Simulation summary

- CaO2(001) (I4/mmm) on NaTmS2(0001) (R-3m): r2SCAN+rVV10 with HSE06 band edges (remark: 4f levels left out) band offset VBM(film) − VBM(substrate) -2.32 eV
- Au2 Ca3 Sn2 [C2/m]: r²SCAN 5d orbital population per Au atom (occupied states) 9.8, occupied Au 5d band center relative to the Fermi level -4.54 eV, 5s orbital population per Sn atom (occupied states) 1.7, occupied Sn 5s band center relative to the Fermi level -7.12 eV, 5p orbital population per Sn atom (occupied states) 3.7, occupied Sn 5p band center relative to the Fermi level -1.84 eV
- Zr3NbRu4 [Pmmm]: r²SCAN (remark: metallic, and in good metals electrons carry most of the heat) Pugh's ratio B/G 2.57, longitudinal sound velocity vL 5.73 km s⁻¹, transverse wave speed cT 2.90 km s⁻¹, average sound velocity 3.25 km s⁻¹, θ_Debye 377 K, minimal lattice thermal conductivity (k_min) 0.98 W/m-K
- O11 Sr1 Ta4 [P6_322]: r²SCAN mean net atomic charge of Sr from Bader analysis 1.67 e, mean net atomic charge of Ta from Bader analysis 3.06 e, mean net atomic charge of O from Bader analysis -1.27 e
- Fe1 K2 Se2 [Ibam]: PET-OMat-S (machine-learned potential) formation energy from the elements -0.80 eV per atom
- C10H12N4O [P2/c]: r2SCAN+rVV10 ΔE_hull 220 meV atom⁻¹, cohesive energy of the solid 4.80 eV per atom, density ρ 1.40 g/cc
- Ag2 Al1 B1 O4 [I-4]: r²SCAN Pugh's ratio B/G 3.42, longitudinal sound velocity vL 6.03 km s⁻¹, transverse wave speed cT 2.77 km s⁻¹, average sound velocity 3.12 km s⁻¹, θ_Debye 419 K, minimal lattice thermal conductivity (k_min) 1.3 W/m-K
- Rb1 S4 Se1 [P-1]: r2SCAN+rVV10 V/N 27.9 Å³ per atom